Computed values

[DFT (r2SCAN)] V5Ru6Pt (Immm): net magnetization = 0.0 μB/atom
[r2SCAN with HSE06 band edges] Cu3PSe3S (Cm), interstitial Cu: transition level ε(0/+1) measured from the VBM = 0.91 eV, transition level ε(0/+1) measured down from the CBM = 0.22 eV
[DFT (r2SCAN)] (010)-oriented beta-rubidium oxalate surface, terminated by RbO over C: γ_surf = 0.3 J m⁻²
[r2SCAN with HSE06's shift] Sb33Se15Te52 glass (remark: a learned potential made the glass): optical constant n at 1550 nm = 4.775
[PET-MAD-S 1.6 (machine-learned potential)] Cd2Mg2ZnSe5 (R3m): elastic stiffness constant C44 = 16.17 GPa, Poisson's ratio νH in the Hill approximation = 0.334, speed of sound (longitudinal, polycrystalline) = 4.030 km s⁻¹, aggregate shear-wave velocity VS = 2.012 km s⁻¹, Debye temperature from elastic constants = 225.1 K
[DFT (r2SCAN)] CoAl2 (P-62m): imaginary dielectric function ε2 (interband only) at 3 eV = 16, imaginary dielectric function ε2 (interband only) at 5 eV = 16
[r2SCAN + SOC] Na4P4O12·4H2O (P-1), hole transport (remark: The holes are so heavy that they may hop rather than move in bands, which the calculation assumes): S (900 K, doping 1e+18 cm⁻³) = 820 μV/K, S (900 K, doping 1e+19 cm⁻³) = 621 μV/K, S (900 K, doping 1e+20 cm⁻³) = 423 μV/K, S (900 K, doping 1e+21 cm⁻³) = 224 μV/K
[hybrid DFT (HSE06)] Ca2Bi2Se5 (P-3m1), Bi antisite on the Ca site (Bi_Ca) (remark: further charges may be stable): transition level ε(0/+1) measured from the VBM = 1.44 eV, transition level ε(0/+1) measured down from the CBM = 0.00 eV
[DFT (r2SCAN)] (101)-oriented TlSe2 surface (I4/mcm): work function φ = 4.8 eV
[DFT (r2SCAN)] LaIrAl3 (I4mm), Mössbauer hyperfine parameters of 193Ir: isomer shift (IS) at the Ir site relative to Ir metal = 1.10 mm/s
[r2SCAN+U+rVV10] CsScVI6 (P312): magnitude of e²qQ/h at the Sc site = 0.061 MHz, highest nuclear quadrupole resonance frequency of scandium = 0.013 MHz, vanadium electric field gradient (Vzz) = -0.061 ×10²¹ V/m², η of the EFG at V = 0.00, magnitude of e²qQ/h at the V site = 0.077 MHz, highest nuclear quadrupole resonance frequency of vanadium = 0.017 MHz
[DFT (r2SCAN)] Sr2AuO2F (R-3m): E_above_hull = 84 meV/atom, E_coh = 4.82 eV atom⁻¹, volumetric mass density = 6.14 g cm⁻³, formation energy with SOC = -2.551 eV atom⁻¹
[DFT (r2SCAN)] Rb3In(IO3)6 (P-1): strongest IR peak position = 676 cm^-1, highest infrared intensity among the vibrational modes = 2558 km/mol, IR intensity summed over all modes = 14887 km/mol, highest polar LO phonon frequency = 829 cm^-1
[r2SCAN+U] SrNi2TeO6 (R3), at T = 300 K: median free path ℓ of the phonons that carry heat = 47 nm, median speed of heat-carrying phonons = 3.2 km s⁻¹, thermal-conductivity-weighted median phonon lifetime = 12 ps
[DFT (r2SCAN)] La2Pd3CuP4 (P-4m2): real dielectric function ε1(633 nm) = 5.6, imaginary part of the dielectric function at 633 nm = 11
[DFT (r2SCAN)] MoCr2Si6 (C222): 4d orbital population per Mo atom (occupied states) = 5.8, band center ε_4d − E_VBM of occupied Mo states = -3.56 eV, 3d orbital population per Cr atom (occupied states) = 5.6, band center ε_3d − E_VBM of occupied Cr states = -2.36 eV, 3p orbital population per Si atom (occupied states) = 2.7, band center ε_3p − E_VBM of occupied Si states = -5.47 eV
[r2SCAN+rVV10] La2CoSi (R3m): volumetric mass density = 5.62 g cm⁻³, E_hull (compound itself excluded from the hull) = 75 meV/atom, E_coh = 4.98 eV atom⁻¹, Fermi-level density of states = 0.75 per eV per atom
[r2SCAN+rVV10 with HSE06 band edges] tellurium dioxide/indium monoselenide heterobilayer: conduction band offset Ec(TeO2) − Ec(InSe) = 1.12 eV
[DFT (r2SCAN)] LiCuFe3Se4 (P-43m), (111) surface (remark: may be polar): γ_surf = 0.4 J m⁻²
[HISS] MgLu2Zn (Fm-3m): lowest ω_opt(Γ) (< 0 if imaginary) = 103.5 cm^-1
[SevenNet-l3i5+D3(BJ) (machine-learned potential)] MgAg2SnSe4 (I-42m): lowest ω_opt(Γ) (< 0 if imaginary) = 25.92 cm^-1
[DFT (r2SCAN)] Pd4Au3 (Immm): shear modulus = 35.4 GPa, E = 99.4 GPa, Poisson's coefficient ν = 0.40, volumetric mass density = 15.1 g cm⁻³, bulk modulus = 171 GPa, AU = 3.7
[hybrid DFT (HSE06)] In2Al2AsSb3 (P-4m2): formation energy = -0.3 eV atom⁻¹
[hybrid DFT (HSE06)] La5In3 (C2/c), neutral La-on-In antisite (next to 2 In and 8 La), 32-atom cell, La-rich (remark: doubtful: it includes the strain energy of another functional's geometry): formation energy = 0.0 eV